First-principles data

Task: estimate the r2SCAN+rVV10 result for Tl3La3US8 (space group R-3m).
Answer: volume 30 Å³/atom

Task: estimate the DFT-r2SCAN result for LuBiO3 (space group Pnma) (at 600 K).
Answer: phonon frequency at which cumulative κ_lat reaches 50% of the total 47 cm⁻¹ and phonon frequency at which cumulative κ_lat reaches 90% of the total 151 cm⁻¹

Task: estimate the DFT-r2SCAN result for SrWON2 (space group No. 26).
Answer: hole effective mass along a 1.0 m₀, c-axis hole mass mh,c 1.5 m₀ and mh* along b 1.5 m₀

Q: What does r2SCAN with HSE06 band edges give for Tm_U in Tm6UO12 (space group No. 148) (remark: further charges may be stable)?
A: The zero-phonon line energy E_ZPL for capture of an electron by the defect with charge -2 is 2.18 eV, the dFC (electron capture, initial charge state -2) is 1.01 eV, the mean phonon energy ħω for electron capture at q = -2 is 46 meV, the Huang–Rhys factor (lower bound) for electron capture in the -2 charge state is 22.1, the classical barrier for nonradiative electron capture in the -2 charge state is 0.34 eV and the Eem (radiative e⁻ capture, initial charge -2) is 1.17 eV.

Q: What does r2SCAN+rVV10 give for MgMo6Te6 (space group No. 12)?
A: The density of states at the Fermi energy including spin-orbit interaction is 0.15 per eV per atom.

Q: What does DFT-PBEsol give for the (2 2 1) facet of LiTiZn2 (space group No. 225)?
A: The specific surface energy is 1.6 J/m^2.

Task: estimate the DFT-r2SCAN result for Ti4InC2As (space group P-6m2).
Answer: K0 151 GPa

Q: What does DFT-r2SCAN give for AgRu2(P2O7)2 (space group No. 2) (for T = 300 K)?
A: The cubic anharmonic force as a percentage of the harmonic force at classical thermal displacements is 14 and the off-diagonal contribution to lattice thermal conductivity in percent is 19.

Q: What does r2SCAN+rVV10 give for ScMg3TiSb4 (space group No. 5)?
A: The ρ is 4.59 g/cc, the decomposition energy (negative if stable) is 71 meV atom⁻¹, the cohesion energy is 3.44 eV/atom and the DOS(EF) is 0.20 per eV per atom.

Q: What does r2SCAN+rVV10 with HSE06 band edges give for Li on Ca's site in Ba2CaBi2 (space group Cmc21) (in the growth that favours it most)?
A: The formation energy ΔEf with the Fermi level at the center of the bandgap is 0.61 eV.

Task: estimate the DFT-r2SCAN result for alpha-europium(II) metaborate.
Answer: m*_DOS (electrons) 0.32 m₀, effective conduction band density of states (300 K) 4.5e+18 cm⁻³, energy separation to the next conduction band of the same spin 0.73 eV, spin splitting between the conduction band edges 0.21 eV, density of states effective mass of holes 37 m₀ and effective density of states for holes at T = 300 K 5.6e+21 cm⁻³

Task: estimate the DFT-r2SCAN result for SrAl2(PO4)2F2 (space group P212121).
Answer: largest component of the Pockels tensor 0.39 pm/V, max. electro-optic FOM (n³r) 1.55 pm/V and largest n³r divided by the dielectric constant along the field 0.23 pm/V

Q: What does r2SCAN and r2SCAN+rVV10 give for BiIn3S4 (space group No. 9)?
A: The maximum polar-mode LO frequency ωLO is 315 cm⁻¹.

Task: estimate the DFT-r2SCAN result for Mg on Sc's site next to interstitial H in cubic Sc2O3 (space group Ia-3).
Answer: binding energy of the complex for Mg_Sc^{-} + H_i^{+} → (Mg_Sc–H_i)^{0} (> 0 is attractive) 0.52 eV and binding energy of the complex for Mg_Sc^{-} + H_i^{-} → (Mg_Sc–H_i)^{2-} (> 0 is attractive) -0.19 eV

Q: What does r2SCAN+rVV10 give for CrAsF (space group No. 7)?
A: The cohesion energy is 3.77 eV/atom and the ρ is 4.88 g/cc.

Task: estimate the DFT-r2SCAN result for Hf3Zr3GeSb2 (space group No. 189).
Answer: Sb-site Vzz 4.11 ×10²¹ V/m², ηQ(Sb) 0.00, absolute value of eQV_zz/h at the antimony nucleus 53.9 MHz and highest ν_NQR(Sb) 16.2 MHz

Q: What does r2SCAN+U give for Cs2UOI5 (space group No. 107)?
A: The volume is 47 Å³/atom.

Task: estimate the DFT-PBEsol result for FePt (space group P4/mmm) (on the lattice of TaPt).
Answer: lowest zone-center optical phonon frequency (negative if imaginary) 94.65 cm⁻¹

Q: What does r2SCAN+U give for CuTcF7 (space group No. 15)?
A: The absolute value of eQV_zz/h at the technetium nucleus is 31.3 MHz and the highest ν_NQR(Tc) is 4.90 MHz.

Task: estimate the DFT-r2SCAN result for Mg2Pd8Ga (space group No. 12).
Answer: color coordinate L* 81, CIE 1976 a* coordinate 0.00, CIE b* 4 and chroma (C*ab) 4

Q: What does r2SCAN+rVV10 give for InRh4Te8 (space group No. 216)?
A: The shear modulus G is 10.6 GPa, the Young's modulus of elasticity is 30.0 GPa, the Poisson ratio is 0.41, the ρ is 7.12 g/cc, the bulk modulus (K) is 54.7 GPa and the universal anisotropy index A^U is 0.01.

Q: What does DFT-r2SCAN give for amorphous Co90B10 (remark: a learned potential made the glass; some cells are partly ordered)?
A: The cv (harmonic, 500 K) is 0.442 J/(g K) and the cv (harmonic, 600 K) is 0.447 J/(g K).

Q: What does r2SCAN+rVV10 with HSE06 band edges give for a hexagonal WS2 (0001)/rhombohedral CaCN2 (11-20) junction?
A: The valence band offset Ev(WS2) − Ev(CaCN2) is -0.13 eV and the conduction band offset Ec(WS2) − Ec(CaCN2) is -3.48 eV.

Task: estimate the DFT-PBEsol result for Nb3Ti2Mo (space group Amm2).
Answer: lowest zone-center optical phonon frequency (negative if imaginary) 122.4 cm⁻¹